Calculated properties

PET-MAD-S 1.6 (machine-learned potential) gives orthorhombic Cd2KF5 [No. 71] a minimum optical phonon frequency ω_min at the Γ point (imaginary modes negative) of 57.83 cm-1.
r2SCAN gives TiV4Al5 [P4/mmm] a rigidity modulus of 53.4 GPa, a modulus of elasticity in tension of 139 GPa, a Poisson ratio of 0.30, a mass density of 4.35 g/cm^3, a hydrostatic bulk modulus of 115 GPa and a universal anisotropy of 28.